With DFT-PBE, we obtain for fcc Ti a unit cell volume of 70.08 Å³ and a number of atoms in the cell of 4. With DFT (r2SCAN), we obtain for SmMo<sub>2</sub>Al<sub>4</sub> in I4/mmm a cell volume (14 atoms) of 244.9 Å³. With HSE12, we obtain for YNi<sub>4</sub>In in F-43m a volume of the conventional unit cell of 340.0 Å³, a number of atoms in the cell of 24 and a volume per atom of 14.17 Å³. With MS2, we obtain for HfGeSi<sub>2</sub>O<sub>8</sub> in I-4m2 a volume of the unit cell of 241.4 Å³, a number of formula units Z of 2 and a volume per atom of 10.06 Å³. With DFT (r2SCAN), we obtain for Ta<sub>2</sub>MoHg in Fm-3m a conventional cell volume (Z = 4) of 284.4 Å³. With r²SCAN+rVV10, we obtain for Y<sub>4</sub>Sb<sub>3</sub>As in Pm-3m a cell volume of 226.6 Å³, a number of formula units Z of 1 and a volume per atom of 28.33 Å³. Calculations on HgO in P3221 with r²SCAN+D3(BJ) yield a volume of the conventional unit cell (Z = 3) of 97.68 Å³. With DFT-PBEsol, we obtain for CaH2 in P4/nmm a cell volume (6 atoms) of 70.14 Å³ and a volume per atom of 11.69 Å³. Calculations on NaPd<sub>2</sub>Te<sub>3</sub> in R3m with DFT (r2SCAN) yield a volume of the unit cell (hexagonal axes) of 444.4 Å³ and a number of atoms in the cell of 18. Calculations on TiS<sub>2</sub> in R-3m with r²SCAN+rVV10 yield a conventional cell volume (hexagonal axes, 9 atoms) of 190.1 Å³. With DFT (r2SCAN), we obtain for α-MnSe in Fm-3m (remark: not the ground state) a cell volume V of 163.6 Å³, a number of formula units Z of 4 and a volume per atom of 20.45 Å³. With DFT (r2SCAN), we obtain for Ga<sub>3</sub>NP<sub>2</sub> in Imm2 a unit cell volume (Z = 2) of 202.6 Å³. Calculations on Ga<sub>4</sub>N<sub>3</sub>Sb in Pm with DFT (r2SCAN) yield a unit cell volume (8 atoms) of 127.8 Å³ and a volume per atom of 15.98 Å³. With PET-MAD-S 1.6 (machine-learned potential), we obtain for NaLiMgSe<sub>2</sub> in P3m1 a cell volume V (5 atoms) of 111.6 Å³. With r²SCAN+D3(BJ), we obtain for SAsF<sub>3</sub> in Pnma a cell volume (20 atoms) of 404.8 Å³. Calculations on LaAlSeS in Pm with DFT (LDA) yield a volume of the unit cell (4 atoms) of 89.26 Å³. Calculations on HfMn in Pm-3m with DFT-PBE yield a volume of the conventional unit cell (2 atoms) of 31.71 Å³. With SCAN+rVV10, we obtain for CdPbS<sub>2</sub> in C2/m a cell volume V (24 atoms) of 553.8 Å³ and a volume per atom of 23.08 Å³. Calculations on ZrGe<sub>3</sub>O<sub>8</sub> in Cmmm with r²SCAN+rVV10 yield a unit cell volume of 243.3 Å³ and a number of formula units Z of 2. With DFT-PBEsol, we obtain for Zn<sub>3</sub>P<sub>2</sub>S<sub>8</sub> in P-4n2 a unit cell volume of 539.8 Å³ and a number of atoms in the cell of 26. With DFT (r2SCAN), we obtain for LaTa2Si2C in P4/mmm a unit cell volume (6 atoms) of 105.5 Å³. Calculations on Ce<sub>2</sub>HS<sub>2</sub>F in P-6m2 with DFT (r2SCAN) yield a unit-cell volume of 109.9 Å³ and a number of formula units Z of 1. With r²SCAN+rVV10, we obtain for AuBi<sub>2</sub> in Pa-3 a cell volume (12 atoms) of 334.8 Å³. With PET-OMAD-S (machine-learned potential), we obtain for ε-FeSi in P213 a volume of the unit cell of 85.31 Å³, a number of formula units Z of 4 and a volume per atom of 10.66 Å³. With DFT (LDA), we obtain for Tl<sub>2</sub>PdHgCl<sub>6</sub> in C2/m a unit cell volume (20 atoms) of 487.6 Å³. Calculations on Ti2Nb2MoN5 in Cm with DFT-PBEsol yield a unit-cell volume (20 atoms) of 197.9 Å³. With DFT (r2SCAN), we obtain for Mg<sub>2</sub>SbAs<sub>3</sub> in Cmc2<sub>1</sub> a unit cell volume of 661.8 Å³ and a number of atoms in the cell of 24. Calculations on Sr<sub>2</sub>MgGa<sub>2</sub> in C2/m with DFT (r2SCAN) yield a conventional cell volume of 574.6 Å³, a number of atoms in the cell of 20 and a volume per atom of 28.73 Å³. Calculations on Al<sub>2</sub>B<sub>3</sub>As<sub>4</sub>P in Cm with DFT-PBEsol yield a volume of the unit cell (20 atoms) of 329.8 Å³. Calculations on Cd5SeTe4 in I-4m2 with PET-OMat-S (machine-learned potential) yield a cell volume of 700.0 Å³, a number of formula units Z of 2 and a volume per atom of 35.00 Å³. With BEEF-vdW, we obtain for Ca<sub>2</sub>Pd<sub>3</sub>Ga in R-3m a cell volume V (hexagonal axes) of 356.3 Å³ and a number of formula units Z of 3. Calculations on CuHg(SeO3)2 in P21/c with hybrid DFT (HSE06) yield a unit cell volume (40 atoms) of 620.4 Å³.